Crystal; Space group; System; Functional; Median mean free path of heat-carrying phonons [nm]; Median group velocity of heat-carrying phonons [km s⁻¹]; Median phonon scattering time for heat-carrying modes [ps]
MnUO4; Imma, #74; T/K = 600; r2SCAN+U; 7.1; 2.6; 2.7
MgZn2F6; P42/mnm; at 300 K; r²SCAN; 22; 3.0; 5.9
Ta2Pd3S8; Pbam; at 600 K; r²SCAN; 44; 2.2; 19
AgIn2SbTe2; I-4m2, #119; T/K = 300; r2SCAN+rVV10; 35; 1.5; 21
Ca2ZrSnO6; R3; at 300 K; r²SCAN; 49; 3.6; 10
cubic CdIn2S4; -; T/K = 300; r²SCAN; 160; 2.6; 69
In5As3Se3; Pmm2, #25; T/K = 300; r2SCAN+rVV10; 28; 1.5; 23
BaGd2O4; Pnma; at 300 K; r²SCAN; 29; 2.4; 11
Rb2KNi2F7; I4/mmm, #139; T/K = 300; r2SCAN+U; 14; 2.4; 5.7
Ba2MnO4; I4/mmm; at 300 K; r2SCAN+U; 20; 2.8; 5.7
MoPt2-type VPt2; -; T/K = 300; r²SCAN; 18; 1.9; 9.3
CaCu3Ga2Ta2O12; Pn-3; at 300 K; r²SCAN; 59; 3.4; 15